DFT results

Mg2SO (space group Cmmm, #65) (+1.8% shear strain between [010] and [100]) was studied in PBEsol, where its calculated bandgap energy equals 2.1 eV.

KLiMgTe2 (space group I-4m2) was studied in PBEsol, where its wavenumber of the lowest-lying optical phonon at the Brillouin zone centre (negative if imaginary) equals 61.40 cm-1, its ⟨ε_∞⟩ equals 5.159, its n_∞ (orientational average) equals 2.271 and its n_e − n_o equals -0.047.

Within r2SCAN, SiC (space group P3m1, #156) is found to have an E_hull of 0.0 meV/atom, an E_coh per atom of 6.44 eV atom⁻¹ and a ρ of 3.22 g/cm3. Experimentally, SiC (4-layer polytype, P63mc) has a density of 3.2 g/cm³ (ceramic, sintered, mixed 4H/6H, powder with 1.69 wt% O). Experimentally, SiC (phase not stated) has a cohesive energy of 283 kcal/mol (heat of vaporization).

Within r2SCAN, a random mixed crystal of Al4C1.875Si1.125 (space group P1, #1) (remark: The cell didn't keep the structure that is given, since its atoms moved up to 1.7 Å from their sites and it was strained by 4%, so its values are those of a distorted form) is found to have a mixing energy of 147.6 meV/atom, a symmetric Margules parameter W of 1.469 eV per shared site, a ρ of 2.66 g/cm3 and a V/V_Vegard − 1 of -0.7 %.